MgCd2SnS4 (space group #156)
functional: PET-OMat-S (machine-learned potential)
unit cell volume: 217.8 Å³
number of atoms in the cell: 8

MoReSe2Te2 (space group #156)
functional: rev-vdW-DF2
unit cell volume (6 atoms): 135.2 Å³

Ga5AlN4As2 (space group #156)
functional: DFT-r2SCAN
unit cell volume (12 atoms): 182.4 Å³

Ga4SbAs3 (space group #215)
functional: PET-MAD-S 1.6 (machine-learned potential)
unit cell volume: 194.4 Å³
number of formula units Z: 1
volume per atom: 24.30 Å³

discandium trisulfide (space group #70)
functional: DFT-r2SCAN
unit cell volume (Z = 16): 1713 Å³

Fe2PdAl3 (space group #164)
functional: DFT-PBEsol
unit cell volume (6 atoms): 73.33 Å³

CsRbPt3S4 (space group Fmm2)
functional: PET-OMat-S (machine-learned potential)
unit cell volume: 995.9 Å³
number of atoms in the cell: 36

ScAgSnS3 (space group #36)
functional: DFT-PBEsol
unit cell volume (Z = 4): 514.3 Å³

La2PdGa (space group Imma)
functional: DFT-r2SCAN
unit cell volume: 428.3 Å³
number of atoms in the cell: 16
volume per atom: 26.77 Å³

Ag2In4BiSbTe4 (space group #21)
functional: DFT-PBEsol
unit cell volume: 818.6 Å³
number of formula units Z: 2
volume per atom: 34.11 Å³

Ca2TiNbO6 (space group #123)
functional: SCAN
unit cell volume (10 atoms): 121.2 Å³
volume per atom: 12.12 Å³

RhTeI (space group #216)
functional: r2SCAN+D4
unit cell volume (Z = 16): 1404 Å³

ZrNb3Al2C2 (space group #156)
functional: r2SCAN+rVV10
unit cell volume: 121.5 Å³
number of atoms in the cell: 8
volume per atom: 15.19 Å³

PdPt (space group #166)
functional: DFT-r2SCAN
unit cell volume (hexagonal axes, Z = 6): 181.0 Å³

hcp lanthanum metal (space group #194)
functional: DFT (LDA)
unit cell volume: 65.14 Å³
number of atoms in the cell: 2

double perovskite Ba2CoWO6
functional: HSE06+D3
unit cell volume (Z = 4): 517.6 Å³

NiRhAl2 (space group Imm2)
functional: DFT (LDA)
unit cell volume (Z = 2): 101.7 Å³
volume per atom: 12.71 Å³

Ba5Re3O15(NO3) (space group P63cm)
functional: DFT-r2SCAN
unit cell volume: 848.3 Å³
number of formula units Z: 2

ZrTi3Pd2 (space group Amm2)
functional: DFT-PBEsol
unit cell volume: 198.7 Å³
number of formula units Z: 2
volume per atom: 16.56 Å³

NaGd(SO4)2 (space group #11)
functional: DFT-r2SCAN
unit cell volume (24 atoms): 310.1 Å³
volume per atom: 12.92 Å³

Re2Fe21C6 (space group Fm-3m)
functional: DFT-PBE
unit cell volume (116 atoms): 1140 Å³

Hf3ZrAl2 (space group #164)
functional: DFT-PBEsol
unit cell volume: 116.8 Å³
number of formula units Z: 1

hexagonal MnPtGa
functional: optB88-vdW
unit cell volume (6 atoms): 90.36 Å³
volume per atom: 15.06 Å³

GdYPt2Sb2 (space group R3m)
functional: DFT-PBEsol
unit cell volume (hexagonal axes): 421.3 Å³
number of formula units Z: 3
volume per atom: 23.41 Å³

In3Al2B3P8 (space group #16)
functional: MS2
unit cell volume: 294.5 Å³
number of atoms in the cell: 16

hafnium(II) oxide (space group #109)
functional: DFT-r2SCAN
unit cell volume: 94.91 Å³
number of atoms in the cell: 8
volume per atom: 11.86 Å³

BiOI (space group C2/m)
functional: HSE06+D3(BJ)
unit cell volume: 298.8 Å³
number of formula units Z: 4
volume per atom: 24.90 Å³

Ba2Mg (space group Pnma)
functional: DFT-r2SCAN
unit cell volume: 589.4 Å³
number of formula units Z: 4
volume per atom: 49.12 Å³

RuCoNiGe6 (space group #156)
functional: DFT-PBEsol
unit cell volume: 139.1 Å³
number of atoms in the cell: 9
volume per atom: 15.45 Å³

SbSeCl (space group Pnma)
functional: r2SCAN+rVV10
unit cell volume (Z = 4): 328.2 Å³

AgGa2S3I (space group #8)
functional: r2SCAN+rVV10
unit cell volume: 338.5 Å³
number of atoms in the cell: 14
volume per atom: 24.18 Å³

Be2ZnCdS4 (space group Pc)
functional: SevenNet-0 (machine-learned potential)
unit cell volume: 291.9 Å³
number of atoms in the cell: 16